Computed values

RaSrSi (Pnma), gap: own, wavelength: 589, thickness: 500 by r²SCAN → calculated absorption onset relative to the band gap 0.04 eV, calculated Kane energy at the minimum direct band gap 0.98 eV, variation of the optical absorption onset with polarisation 0.54 eV, absorption coefficient at 589 nm 51.14 per μm, photovoltaic efficiency limit for an absorber thickness of 500 nm 7.7 %, RI at 589 nm 3.77
KGe3TaO9 (P-6c2), gap: HSE06, wavelength: 589, thickness: 500 by an independent-particle absorption spectrum (r2SCAN+rVV10, shifted to HSE06's gap) → calculated absorption onset relative to the band gap 0.33 eV, RI at 589 nm 1.74, double refraction for 589 nm light 0.034
Li3CaVN3 (C2/m), gap: HSE06, wavelength: 589, thickness: 500 by an independent-particle absorption spectrum (r2SCAN+rVV10, shifted to HSE06's gap) → calculated absorption onset relative to the band gap 0.01 eV, variation of the optical absorption onset with polarisation 0.29 eV, absorption coefficient at 589 nm 8.47 per μm, photovoltaic efficiency limit for an absorber thickness of 500 nm 33.0 %, RI at 589 nm 2.82, double refraction for 589 nm light 0.541
Rb2CdZnP2 (Pmm2), gap: HSE06, wavelength: 589, thickness: 500 by an independent-particle absorption spectrum (r2SCAN, shifted to HSE06's gap) → calculated absorption onset relative to the band gap 0.14 eV, variation of the optical absorption onset with polarisation 1.53 eV, absorption coefficient at 589 nm 8.90 per μm, photovoltaic efficiency limit for an absorber thickness of 500 nm 27.8 %